DFT results

Al$_2$Ti$_5$ (C2/m)
functional: HSE06
elastic Debye temperature θ$_D$: 520.2 K